DFT results

| Formula | Space group | Case | Functional | Theoretical min. direct gap [eV] |
|---|---|---|---|---|
| α-manganese monosulfide | Fm-3m | on the r2SCAN structure | G0W0@r²SCAN+U | 3.98 |